Q: What does r2SCAN+rVV10 give for Rb2Ge2S5 (C2/c)?
A: The sulfur 3p band centre (filled states only, valence band top at zero) is -1.87 eV.

Task: estimate the r2SCAN result for Sr2NiNbO6 (I4/m).
Answer: Curie–Weiss θ 174 K